Calculated properties

## vacancy-ordered double perovskite Rb2HfCl6 (Fm-3m)
DFT-HSE06 results
calculated least direct gap: 5.41 eV
calculated band gap with spin-orbit coupling: 5.31 eV
calculated least direct gap with spin-orbit coupling: 5.31 eV